Simulation summary

Q: What does PBEsol give for HfPd$_{2}$Pt (P4/mmm)?
A: The conventional cell volume is 62.36 Å³ and the number of atoms in the cell is 4.